Simulation summary

* Ga3AlN4 (Cm): DFT (PBEsol) unit cell volume 178.2 Å³, number of formula units Z 2, volume per atom 11.14 Å³
* trigonal GeSi (#164): PW91 unit cell volume 88.02 Å³, number of atoms in the cell 4